orthorhombic Zn₄N₂HF [F222, No. 22] / PBEsol (remark: doubtful: it relaxed to a cell whose proportions differ from the given one's by over 8%) / unit cell volume (Z = 4) 340.0 Å³ / volume per atom 10.63 Å³
CoTiO3 [R-3] / r2SCAN+rVV10 / unit cell volume (hexagonal axes, 30 atoms) 303.2 Å³ / volume per atom 10.11 Å³
orthorhombic strontium iron niobium oxide Sr₂FeNbO₆ [Cmmm, No. 65] / r2SCAN+U / conventional cell volume (Z = 4) 506.4 Å³
trigonal Li₂Ta₂SeS₃ [P3m1, No. 156] / PBEsol / cell volume (8 atoms) 126.7 Å³
trigonal ordered Mg₀.₅Cd₀.₅Se [P3m1, No. 156] / LDA / unit cell volume (8 atoms) 211.0 Å³
MnGeO3 [Pbca] / r2SCAN+rVV10 / unit cell volume (80 atoms) 963.2 Å³
tetragonal AlVAsO₆ [P4₂nm, No. 102] / r2SCAN+U / unit cell volume 166.0 Å³ / number of atoms in the cell 18
tetragonal Nb-Re compound Nb₈Re [I4/mmm, No. 139] / PET-OMat-S (machine-learned potential) / cell volume (18 atoms) 321.4 Å³
Ni8Ir [I4/mmm] / r2SCAN / cell volume V (18 atoms) 198.7 Å³
monoclinic LiZn₁₀GaGe₈Se₁₆S₁₂ [C2, No. 5] / r2SCAN+rVV10 / unit-cell volume 2223 Å³ / number of atoms in the cell 96
Zn15Ge16SbP32 [I-4] / r2SCAN / cell volume V (128 atoms) 2591 Å³
B3 BeTe / vdW-DF2 / unit cell volume (8 atoms) 193.0 Å³
rhombohedral Hf₃ZrSe₄H₈ [R3m, No. 160] / PBEsol / unit-cell volume (hexagonal axes) 561.2 Å³ / number of formula units Z 3
MgIn2Se3S [P1] / LDA / conventional cell volume 185.1 Å³ / number of atoms in the cell 7 / volume per atom 26.44 Å³
tetragonal calcium gallium nitride CaGaN [P4/nmm, No. 129] / PET-OMAD-S (machine-learned potential) / unit cell volume 93.11 Å³ / number of formula units Z 2 / volume per atom 15.52 Å³
tetragonal Mg₃BN₃ [P4/mmm, No. 123] / r2SCAN / unit cell volume (Z = 1) 74.30 Å³
monoclinic Cs(O₂)₄ [C2/m, No. 12] / r2SCAN / unit-cell volume 301.5 Å³ / number of formula units Z 2 / volume per atom 16.75 Å³
trigonal Ta₂CN [P-3m1, No. 164] / MACE-MPA-0 (machine-learned potential) / unit-cell volume 131.6 Å³ / number of atoms in the cell 12
HgZnTe2 [I-42d] / PBEsol / unit-cell volume 496.3 Å³ / number of formula units Z 4
triclinic AgIn₂O₂(OH)₄ [P-1, No. 2] / r2SCAN+rVV10 / conventional cell volume 250.4 Å³ / number of formula units Z 2 / volume per atom 9.630 Å³
tetragonal indium phosphide InP [I4/mcm, No. 140] / MACE-MPA-0 (machine-learned potential) / volume of the unit cell (16 atoms) 342.4 Å³
orthorhombic Ba-Mg-Cu compound BaMg₂Cu₂ [Fmmm, No. 69] / HSE06 / unit cell volume (20 atoms) 489.8 Å³
K2TlGaI4 [P2/m] / r2SCAN+rVV10 / cell volume V (8 atoms) 327.8 Å³ / volume per atom 40.97 Å³
Sn3Ge3Si2 [R3m] / PET-OMat-S (machine-learned potential) / cell volume (hexagonal axes) 656.1 Å³ / number of atoms in the cell 24 / volume per atom 27.34 Å³
Hf2V2Si3Ge [Pm] / PET-MAD-S 1.6 (machine-learned potential) / unit cell volume 122.5 Å³ / number of formula units Z 1
orthorhombic Ta-V-Co compound Ta₃VCo₂ [Fmm2, No. 42] / r2SCAN-L / cell volume 354.7 Å³ / number of formula units Z 4
hexagonal CaLa₃Sb₂Te₃ [P6₃/mcm, No. 193] / PBE / cell volume V (18 atoms) 549.7 Å³ / volume per atom 30.54 Å³
triclinic Sr₄Br₃ClI₄ [P1, No. 1] / rVV10 / unit cell volume (12 atoms) 485.3 Å³
monoclinic ordered Si₀.₅Sn₀.₅ [Cm, No. 8] / PBEsol / volume of the conventional unit cell 318.9 Å³ / number of atoms in the cell 12 / volume per atom 26.58 Å³
hexagonal niobium manganese phosphide NbMn₄P₅ [P-6m2, No. 187] / r2SCAN / cell volume (10 atoms) 146.0 Å³
trigonal CdHgSSe [P3m1, No. 156] / r2SCAN / conventional cell volume 220.1 Å³ / number of formula units Z 2 / volume per atom 27.51 Å³
tetragonal Nb-Cu compound NbCu₂ [I4/mmm, No. 139] / r2SCAN+SOC / unit cell volume (6 atoms) 82.21 Å³